| crystal | symmetry | theory | remark | result |
|---|---|---|---|---|
| ordered Cd0.75Zn0.25O | #187 | LDA | - | unit cell volume 111.1 Å³; number of atoms in the cell 8 |
| BiInS2 | #63 | r2SCAN+rVV10 | - | unit-cell volume (Z = 4) 394.4 Å³ |
| TmMn2Ge2 | #139 | r²SCAN | - | volume of the conventional unit cell 176.2 Å³; number of atoms in the cell 10 |
| Ba2La3Si3O12F | P63/m | r²SCAN | - | cell volume (Z = 2) 632.5 Å³ |
| MgHfRe2Fe2 | #6 | MACE-MPA-0 (machine-learned potential) | - | unit cell volume 185.9 Å³; number of formula units Z 2 |
| Hf3Pb2 | #127 | HSE06 | - | unit-cell volume (Z = 2) 231.0 Å³; volume per atom 23.10 Å³ |
| LiMoP2O7 | #5 | r²SCAN | - | cell volume 247.3 Å³; number of formula units Z 2 |
| In8Al2AsPSb8 | #21 | PBEsol | - | unit cell volume 1277 Å³; number of formula units Z 2 |
| Ba2MgSi | Amm2 | r²SCAN | - | volume of the conventional unit cell (8 atoms) 300.9 Å³ |
| Fe4BiAs12 | #204 | r²SCAN | - | conventional cell volume (34 atoms) 594.3 Å³ |
| Zr3SeS | #63 | r2SCAN+rVV10 | - | unit cell volume (20 atoms) 409.5 Å³; volume per atom 20.47 Å³ |
| Ag2HgPbTe4 | #121 | SevenNet-l3i5 (machine-learned potential) | - | unit cell volume 582.7 Å³; number of atoms in the cell 16 |
| ordered In0.2Ga0.6Al0.2Sb | #8 | PBEsol | - | cell volume V 595.9 Å³; number of atoms in the cell 20; volume per atom 29.80 Å³ |
| SnGe2SeTe2 | P3m1 | PET-MAD-S 1.6 (machine-learned potential) | - | unit cell volume 169.6 Å³; number of formula units Z 1; volume per atom 28.27 Å³ |
| Cr3Si (trichromium silicide) | #225 | PBE | doubtful | volume of the unit cell (16 atoms) 188.5 Å³ |
| Si4GeC3 | #215 | MS2 | - | unit cell volume 101.9 Å³; number of formula units Z 1 |
| Ti2Ge3O10 | Cm | PBEsol | - | conventional cell volume 589.2 Å³; number of formula units Z 4; volume per atom 9.820 Å³ |
| V5Au | #65 | LDA | - | unit cell volume 158.6 Å³; number of atoms in the cell 12 |
| C2As2F12N2Te4 | #14 | r2SCAN+D3(BJ) | - | unit cell volume (Z = 2) 811.5 Å³ |
| Ba6Bi3O2 | #139 | r2SCAN+rVV10 | - | cell volume V (22 atoms) 798.2 Å³; volume per atom 36.28 Å³ |
| Fe2P | I4/mcm | SevenNet-l3i5 (machine-learned potential) | - | cell volume V (12 atoms) 135.2 Å³; volume per atom 11.27 Å³ |
| Sr10Fe10O29 | #47 | r²SCAN | - | unit cell volume 566.9 Å³; number of atoms in the cell 49 |
| Ru3Zr2N5 | #166 | PET-OMat-S (machine-learned potential) | - | conventional cell volume (hexagonal axes, 30 atoms) 315.7 Å³; volume per atom 10.52 Å³ |
| Ho4Fe4Si7 | #139 | PBE | - | unit-cell volume 944.4 Å³; number of formula units Z 4; volume per atom 15.74 Å³ |